{"compound": "PuP", "space_group": "Fm-3m", "method": "r2SCAN", "total magnetic moment [μB/formula unit]": 4.99}
{"compound": "AgCrIrO₆", "space_group": "No. 163", "method": "r2SCAN", "total magnetic moment [μB/formula unit]": 0.00}
{"compound": "La₃B₂", "space_group": "No. 12", "method": "r2SCAN", "remark": "the magnetic order is undecided", "total magnetic moment [μB/formula unit]": 0.00}
{"compound": "GaVCGe", "space_group": "No. 156", "method": "r2SCAN", "remark": "another spin order may be lower", "total magnetic moment [μB/formula unit]": 1.07}
{"compound": "Ag₃PuCl₆", "space_group": "No. 148", "method": "r2SCAN+rVV10", "total magnetic moment [μB/formula unit]": 5.0}
{"compound": "rhodium dihydride (RhH₂)", "space_group": "No. 225", "method": "r2SCANh", "total magnetic moment [μB/formula unit]": 0.00}
{"compound": "PbThF6", "space_group": "I41/a", "method": "r2SCAN+rVV10", "total magnetic moment [μB/formula unit]": 0.00}
{"compound": "platinum(II,IV) oxide (Pt₃O₄)", "space_group": "No. 223", "method": "PBEsol", "total magnetic moment [μB/formula unit]": 0.00}
{"compound": "Na₂Mg₂Zr₆Al₂N₃", "space_group": "No. 164", "method": "r2SCAN", "total magnetic moment [μB/formula unit]": 0.00}
{"compound": "half-Heusler ZrIrAs", "space_group": "F-43m", "method": "r2SCANh", "total magnetic moment [μB/formula unit]": 0.00}
{"compound": "Li₃HoP₂", "space_group": "No. 164", "method": "r2SCAN+rVV10", "remark": "4f moments left out", "total magnetic moment [μB/formula unit]": 0.00}
{"compound": "Ni₂Pt", "space_group": "No. 141", "method": "r2SCAN", "total magnetic moment [μB/formula unit]": 2.09}
{"compound": "La₂NiSnS₆", "space_group": "No. 2", "method": "r2SCAN+rVV10", "total magnetic moment [μB/formula unit]": 0.00}
{"compound": "BaSrMnSnO₆", "space_group": "No. 156", "method": "AM05+U", "remark": "another spin order may be lower", "total magnetic moment [μB/formula unit]": 3.0}
{"compound": "Na2Cu2TiSe4", "space_group": "C2/m", "method": "r2SCAN", "total magnetic moment [μB/formula unit]": 0.13}
{"compound": "ZnInAsSe", "space_group": "No. 31", "method": "HSE06", "total magnetic moment [μB/formula unit]": 0.00}
{"compound": "Th3IrAs2", "space_group": "P4/nmm", "method": "r2SCAN", "total magnetic moment [μB/formula unit]": 0.00}
{"compound": "AuCrF₆", "space_group": "No. 2", "method": "r2SCAN+U", "total magnetic moment [μB/formula unit]": 0.00}
{"compound": "NbHS2", "space_group": "P63/mmc", "method": "r2SCAN", "total magnetic moment [μB/formula unit]": 0.00}
{"compound": "YPd₅P", "space_group": "No. 123", "method": "r2SCAN", "total magnetic moment [μB/formula unit]": 0.00}
{"compound": "V₂S₃Se", "space_group": "No. 6", "method": "LDA", "total magnetic moment [μB/formula unit]": 1.34}
{"compound": "lithium aluminum disulfide (LiAlS₂)", "space_group": "No. 216", "method": "r2SCAN", "total magnetic moment [μB/formula unit]": 0.00}
{"compound": "YTiBr6", "space_group": "R3", "method": "LDA", "remark": "another spin order may be lower", "total magnetic moment [μB/formula unit]": 1.00}
{"compound": "Ti₂VTe₄", "space_group": "No. 12", "method": "r2SCAN+rVV10", "total magnetic moment [μB/formula unit]": 1.00}
{"compound": "MgS2", "space_group": "Ibam", "method": "r2SCAN+D3", "total magnetic moment [μB/formula unit]": 0.00}
{"compound": "CaPdCu", "space_group": "No. 62", "method": "r2SCAN+rVV10", "total magnetic moment [μB/formula unit]": 0.00}
{"compound": "Cr2FeRhN", "space_group": "Pmm2", "method": "r2SCAN", "total magnetic moment [μB/formula unit]": 0.00}
{"compound": "La₂AlVO₆", "space_group": "No. 14", "method": "r2SCAN", "total magnetic moment [μB/formula unit]": 0.00}
{"compound": "FeIrS₄", "space_group": "No. 14", "method": "r2SCAN", "total magnetic moment [μB/formula unit]": 0.43}
{"compound": "SrLaAl6", "space_group": "P-6m2", "method": "r2SCAN", "total magnetic moment [μB/formula unit]": 0.00}
{"compound": "aluminum chloride (AlCl₃)", "space_group": "No. 12", "method": "r2SCAN", "total magnetic moment [μB/formula unit]": 0.00}
{"compound": "pyrite-type NiS2", "space_group": "Pa-3", "method": "RPBE", "remark": "in its own antiferromagnetic order", "total magnetic moment [μB/formula unit]": 0.00}